DFT results

When Li3Ag2Al5S10 (space group Pna21) is calculated with r2SCANh, the unit-cell volume (80 atoms) is 1635 Å³ and the volume per atom is 20.44 Å³.